Calculated properties

Nb$_{10}$V in C2/m | MACE-MPA-0 (machine-learned potential) (remark: doubtful: it relaxed to a cell whose proportions differ from the given one's by over 8%) | V/N 18 A^3/atom
SrO in P6$_{3}$/mmc | r2SCAN | ratio of bulk to shear moduli (K/G) 1.76 | longitudinal sound velocity 5.68 km s⁻¹ | shear-wave speed c$_{s}$ 3.23 km s⁻¹ | mean sound velocity v$_{m}$ 3.59 km s⁻¹ | θ$_{Debye}$ 415 K | minimum lattice thermal conductivity 1.0 W m-1 K-1 [measured: SrO (rock salt, Fm-3m): longitudinal speed of sound 5.77 km/s (polycrystal), transverse speed of sound 3.435 km/s (single crystal, 298 K, Hill average from single-crystal constants, ultrasonic pulse), Debye temperature 446 K (calorimetric, from very high temperature heat capacity)]
NbNi$_{7}$ in P$\bar{6}$m2 | PBEsol | electronic DOS in a window of about ±0.2 eV centered on the Fermi energy 1.443 states/eV per atom | Hill shear modulus 86.53 GPa | polycrystalline Young's modulus (Hill) 230.7 GPa | elastic tensor component C$_{11}$ 357.2 GPa | elastic tensor component C$_{12}$ 180.8 GPa | elastic tensor component C$_{13}$ 148.4 GPa
Pr$_{4}$Mg$_{7}$Ge$_{6}$ in C2/m | r2SCAN | DOS at the Fermi level 0.42 per eV per atom
Ba2PdScO6 in Fm-3m | r2SCAN | reflectance at 450 nm 29 % | reflectance at 550 nm 23 % | reflectance at 633 nm 20 % | reflectance at 650 nm 19 %
CsTe4 in P21/c | G0W0@r2SCAN | calculated minimum direct G0W0 band gap without excitonic effects 1.24 eV
forsterite (Mg2SiO4) in Pnma, Cl on O's site, site 8d at 0.16 0.53 0.28 | r2SCAN with HSE06 band edges | number of unpaired spins in charge state +1 0.00 | number of unpaired spins in charge state 0 1 | number of unpaired spins in charge state -1 0.00
Co$_{3}$VSe$_{4}$ in R3m | r2SCAN | bulk elastic modulus 38 GPa
C$_{4}$H$_{12}$O$_{6}$P$_{2}$ in P$\bar{1}$ | r2SCAN+rVV10 shifted to the HSE06 gap | refractive index at 589 nm nearly normal to the ab plane 1.55 | n(589 nm) at 8° from the a axis 1.56 | index of refraction at 5° to the b-axis for a wavelength of 589 nm 1.59
TaF5 in C2/m | HSE06 | calculated minimum vertical gap between the valence and conduction bands 7.83 eV | calculated band gap with SOC 7.80 eV | calculated direct gap E$_{g}$,dir with spin-orbit coupling included 7.80 eV
SrAg$_{4}$In$_{2}$Al in R$\bar{3}$m | r2SCAN | occupation n_3p per Al atom 2.4 | occupied Al 3p band center relative to the Fermi level -3.84 eV
Rh$_{5}$SnB$_{2}$ in Immm | r2SCAN | occupation n_4d per Rh atom 8.2 | occupied Rh 4d band center relative to the Fermi level -2.85 eV | occupation n_5s per Sn atom 1.3 | occupied Sn 5s band center relative to the Fermi level -8.24 eV | occupation n_5p per Sn atom 2.5 | occupied Sn 5p band center relative to the Fermi level -3.99 eV